Computed values

Calculations on PtNa$_{2}$Te$_{2}$ in Cmc2$_{1}$ (gap: own, wavelength: 365, period: 100, width: 30, height: 150) with Meep, on r2SCAN+rVV10 yield a wire grid's extinction ratio at 365 nm of 18.9 dB and a wire grid's transmittance at 365 nm of 68 %.